When a random alloy of Ta0.75V1.25O5 in C2/c is calculated with r2SCAN, the mean atomic volume is 11 A^3/atom.